Simulation summary

Formula & Space group & Method & Result \\
\hline
SC16 GaAs & Pa-3, no. 205 & CAM-B3LYP & unit-cell volume 339.1 Å³; number of atoms in the cell 16 \\
MoZr2 & Fmmm, no. 69 & PBEsol & unit cell volume (12 atoms) 233.2 Å³ \\
Ni2Co3RuSi4 & P2/m & r2SCAN & volume of the conventional unit cell (10 atoms) 119.1 Å³ \\
Mo2Ta5 & I4/mmm, no. 139 & PBEsol & conventional cell volume 236.2 Å³; number of atoms in the cell 14 \\
ordered Ga0.5Al0.5N & P3m1, no. 156 & PBE+D3(BJ) & conventional cell volume 43.89 Å³; number of atoms in the cell 4; volume per atom 10.97 Å³ \\
IrMgBaO6 & P312, no. 149 & r2SCAN & volume of the conventional unit cell (9 atoms) 134.5 Å³ \\
SbOF & P21/c & PBE+D3 & volume of the unit cell 198.2 Å³; number of formula units Z 4 \\
Ga2Pt2Ba & P4/nmm, no. 129 & MACE-MPA-0 (machine-learned potential) & volume of the unit cell (Z = 2) 216.1 Å³ \\
In3GaTe4 & I422 & PBEsol & conventional cell volume (16 atoms) 471.0 Å³ \\
Sn2Cd2La3 & Immm, no. 71 & r2SCAN & volume of the unit cell 435.9 Å³; number of formula units Z 2 \\
In3B2P4Sb & R3m, no. 160 & HSE06 & unit cell volume (hexagonal axes, Z = 3) 610.0 Å³; volume per atom 20.33 Å³ \\
HfTiS4 & P-4m2 & r2SCAN & unit cell volume (6 atoms) 116.5 Å³ \\
CrFe2Ge & I4/mmm, no. 139 & r2SCAN & volume of the unit cell (Z = 2) 102.6 Å³ \\
Al2Mg2S3Te2 & P-3m1, no. 164 & rVV10 & unit cell volume 221.5 Å³; number of formula units Z 1 \\
ZrHgZn & P63mc & PBEsol & cell volume (6 atoms) 112.3 Å³ \\
Sn4Se5S3 & P3m1, no. 156 & PET-MAD-S 1.6+D3(BJ) (machine-learned potential) & volume of the conventional unit cell 298.1 Å³; number of formula units Z 1; volume per atom 24.84 Å³ \\